| Compound | Symmetry | Theory | Unit cell volume [Å³] | Number of formula units Z |
|---|---|---|---|---|
| H1 Li1 Pd1 | P4/mmm, no. 123 | r2SCAN | 30.42 | 1 |